DFT results

formula	symmetry	method	density of states at the Fermi level with spin-orbit coupling [per eV per atom]
BaAuSe2	P4mm	r2SCAN+rVV10	0.18